{"formula": "Ni₇MnO₈ (nickel manganese oxide)", "sg": "Fm3̄m", "xc": "r2SCANh", "maximum local moment m_max [Bohr magnetons]": 4.15, "net magnetization [T]": 0.24, "energy of the lowest non-ferromagnetic order relative to the ferromagnetic state [meV per magnetic atom]": -110}